First-principles data

crystal; symmetry; method; remark; result
Fe2MoRh; #139; DFT-PBEsol; another spin order may be lower; magnetic moment 1.00 μB per formula unit
Bi4CsF13; #82; DFT-r2SCAN; -; net moment per formula unit 0.00 μB